At the DFT (PBEsol) level, bcc tantalum shows a unit cell volume of 35.29 Å³ and a number of atoms in the cell of 2.